We ran PBE on trigonal ordered Ge0.25Si0.75 (P3m1) and found that its effective mass of electrons is 0.28 mₑ.
When Al2PSb (P-4m2) is calculated with PBEsol (remark: doubtful), the effective mass of electrons is 0.20 mₑ.
We ran optB88-vdW on Mg3ZnSe4 (P4/mmm) and found that its effective mass of electrons is 0.24 mₑ.
We ran PBE on tetragonal ordered Al0.5In0.5Sb (P-4m2) (remark: doubtful: the gap is so narrow that the bands may be inverted) and found that its effective mass of electrons is 0.02 mₑ.
When Ruddlesden-Popper dibarium stannate is calculated with optB88-vdW, the effective mass of electrons is 0.37 mₑ.
We ran GLLB-SC on cubic AlAgK2Cl6 (Fm-3m) and found that its effective mass of electrons is 0.35 mₑ.
We ran LDA on RbLaS2 (R-3m) (on the lattice of KLaS2) and found that its effective mass of electrons is 0.55 mₑ.
When zinc-blende Si0.5Ge0.5 (ε_biax = -1.5% in the (001) plane) is calculated with PBE, the effective mass of electrons is 0.27 mₑ.
When cubic caesium auride (Pm-3m) (+2.4% (110) biaxial strain, out-of-plane dimension fixed) is calculated with RPBE+D3 (remark: doubtful), the effective mass of electrons is 0.33 mₑ.
When zinc-blende boron monophosphide (F-43m) (ε_biax = -0.75% in the (110) plane) is calculated with PBEsol, the effective mass of electrons is 0.32 mₑ. As measured, unstrained BP (zincblende, F-43m) has an electron mass of 0.67 m_e (300 K).
We ran LDA on trigonal ordered In0.25Ga0.75Te0.375Se0.625 (P3m1) (at 1 GPa) (remark: doubtful: the gap is so narrow that the bands may be inverted) and found that its effective mass of electrons is 0.06 mₑ.
We ran r2SCAN on cubic cesium hexaiodostannate(IV) (Fm-3m) and found that its effective mass of electrons is 0.29 mₑ.
We ran r2SCAN+rVV10 on RbICl2 (Pa-3) and found that its effective mass of electrons is 4.78 mₑ.
We ran SCAN on tetragonal dipotassium tetrabromopalladate (P4/mmm) (uniaxial strain ∥ [001]: +3%, transverse dimensions constant) and found that its effective mass of electrons is 0.79 mₑ.
When CsGeBrCl2 (P4/mmm) (on the lattice of CsSnBrCl2) is calculated with PBEsol, the effective mass of electrons is 0.18 mₑ.
When trigonal molybdenum sulfoselenide (P-3m1) (+1.6% (0001) biaxial strain, out-of-plane dimension fixed) is calculated with LDA (remark: doubtful: the gap is so narrow that the bands may be inverted), the effective mass of electrons is 0.57 mₑ.
When Cu4I3Br (P-43m) is calculated with GFN1-xTB (tight binding), the effective mass of electrons is 0.20 mₑ.
We ran PBE+U on cubic SnTiMg4O8 (F-43m) and found that its effective mass of electrons is 0.34 mₑ.
We ran mBJ on rock-salt barium monotelluride (Fm-3m) and found that its effective mass of electrons is 0.43 mₑ.
We ran LAK on antifluorite dilithium selenide and found that its effective mass of electrons is 0.38 mₑ.
We ran PBE on zinc-blende aluminum monophosphide (F-43m) and found that its effective mass of electrons is 0.32 mₑ.
We ran PBE+SOC on tetragonal YGaN2 (P-4m2) and found that its effective mass of electrons is 0.22 mₑ.
When MgZn3Se4 (I-42m) is calculated with PBEsol, the effective mass of electrons is 0.12 mₑ.
When NbO2Br (P21/m) is calculated with r2SCAN, the effective mass of electrons is 0.74 mₑ.